Computed values

1. Nb3MoAl4 in I4mm: HSE volume of the unit cell 267.6 Å³, number of atoms in the cell 16
2. LiCaAlF6 in P-31c: r²SCAN volume of the unit cell 207.7 Å³, number of atoms in the cell 18